Computed values

When tetragonal ZnSb₂ (space group P4₁2₁2, tetragonal) (temperature: 600, bands: hse06, carriers: electrons, doping: 19) is calculated with strained cells' levels (r2SCAN, without spin-orbit coupling), the conduction-band deformation potential is 1.7 eV.